formula	space group	system	functional	remark	result
Ba2Nb5O9	P4/mmm	Al at infinite dilution	r2SCAN	it replaces Nb	enthalpy of solution at saturation 1.15 eV; solute relaxation volume -6.4 Å³ per solute atom
stannite Cu2HgSnS4	-	Pd at infinite dilution	r2SCAN	it replaces Hg	enthalpy of solution at saturation 1.21 eV; solute relaxation volume -10.4 Å³ per solute atom; impurity moment μ_imp 0.5 Bohr magnetons
hP12-WB2	-	dilute Zr_W	r2SCAN	-	enthalpy of solution at saturation 1.17 eV; solute relaxation volume 4.9 Å³ per solute atom
Mo2C	P-31m	dilute O_C	r2SCAN	-	enthalpy of solution at saturation 1.71 eV; solute relaxation volume 0.9 Å³ per solute atom